1. Sr2PbO4-type cadmium stannate: B3LYP calculated min. direct gap 2.23 eV
2. Na5MnZr2F15 (space group Cmcm): r²SCAN+U calculated min. direct gap 4.30 eV
3. alpha-manganese sulfide, based on the r2SCAN crystal structure: PBEsol-1/2 calculated min. direct gap 1.90 eV
4. Li2SmSbSe4 (space group P2/m): r2SCAN (remark: 4f levels left out) calculated min. direct gap 1.81 eV, calculated Eg^SOC 1.26 eV, calculated min. direct gap (incl. SOC) 1.74 eV